Computed values

We ran r²SCAN+rVV10 on AgZnAlTe3 (Cm, #8) and found that its me* is 0.14 m_e. When LuScH2Br4 (P-6m2, #187) ((1,1) superlattice) is calculated with TASK, the me* is 5.11 m_e. When CaHg2Zn2Te5 (R3m, #160) is calculated with r²SCAN+D3(BJ), the me* is 0.08 m_e. When RbTaV2O8 (Pnma, #62) is calculated with r2SCAN meta-GGA, the me* is 2.80 m_e. We ran r2SCAN meta-GGA on Sc3GaAl3N7 (R3m, #160) (under uniaxial strain of -1% in the [1-100] direction) (remark: doubtful) and found that its me* is 0.47 m_e. When K2Ru(NO)(NO2)2Cl3 (P2_1/m, #11) is calculated with r2SCAN meta-GGA, the me* is 9.60 m_e. When HgI (I4/mmm, #139) is calculated with rev-vdW-DF2, the me* is 0.17 m_e. When Sr3STe2 (I4/mmm, #139) is calculated with rev-vdW-DF2 (remark: doubtful), the me* is 0.36 m_e. We ran DFT (PBEsol) on CaMgC3 (Pmn2_1, #31) and found that its me* is 0.58 m_e. We ran r2SCAN meta-GGA on LiAgIn2Se4 (I-4, #82) (under biaxial strain of -1% in the (100) plane) and found that its me* is 0.16 m_e. We ran r²SCAN+rVV10 on C8H8Br2O6 (P2_1/c, #14) and found that its me* is 3.70 m_e. When Mg2CdZn2O5 (R3m, #160) is calculated with HSEsol+SOC, the me* is 0.32 m_e. When orthorhombic YCrO3 (under uniaxial strain of +1.6% in the [100] direction) is calculated with vdW-DF (remark: not the ground state; doubtful: the result may have an error that comes from the set-up or the analysis), the me* is 2.20 m_e. We ran r²SCAN+rVV10 on Rb2YNpS4 (P2/m, #10) and found that its me* is 0.60 m_e. We ran DFT-LDA on CdB2O4 (I4/m, #87) and found that its me* is 0.58 m_e. We ran r²SCAN+rVV10 on C22H12MnO8 (P-1) and found that its me* is 2.70 m_e. We ran r²SCAN+rVV10 on RbLuSiS4 (Pnma, #62) and found that its me* is 0.96 m_e. We ran mTASK on Mg2Y2O5 (P6_3/mmc, #194) and found that its me* is 0.64 m_e. We ran r2SCAN meta-GGA on KCrHfS4 (P2/m) and found that its me* is 0.80 m_e. When C6H6S6 (P2_1/c, #14) (under 6 GPa pressure) is calculated with rVV10, the me* is 1.33 m_e. When Ca2CrTaO6 (I4/m, #87) is calculated with r²SCAN+U, the me* is 0.69 m_e. We ran rVV10 on a sheet of Al2S2Se (C2/m) (4 layers) and found that its me* is 0.75 m_e. When BiNi2InO6 (R3) is calculated with r²SCAN+U, the me* is 0.32 m_e. We ran LAK on Sr4TiGeO8 (Cmmm, #65) (cell parameters taken from Sr4SiGeO8) (remark: doubtful) and found that its me* is 1.70 m_e. When CaBeSiO4 (Cm, #8) is calculated with r2SCAN meta-GGA, the me* is 0.56 m_e. When Ga2Al4P3As3 (Pm, #6) is calculated with DFT-LDA, the me* is 0.34 m_e. When RbNa2Cu3As2 (R-3m) is calculated with r2SCAN meta-GGA, the me* is 0.22 m_e. We ran r²SCAN+U on BaPr2NiO5 (Immm, #71) and found that its me* is 0.95 m_e. When N (P6_3/mmc, #194) (under 1 GPa pressure) is calculated with r²SCAN+D3(BJ), the me* is 1.40 m_e. We ran TM on C22H12N2O2S (P-1, #2) (under 3 GPa pressure) (remark: doubtful) and found that its me* is 4.11 m_e. When UTeBr (Pmmn, #59) is calculated with r²SCAN+rVV10, the me* is 1.40 m_e. We ran HISS on C4H10F4GeS2 (P21/c) (at 1.5 GPa) (remark: doubtful) and found that its me* is 2.99 m_e.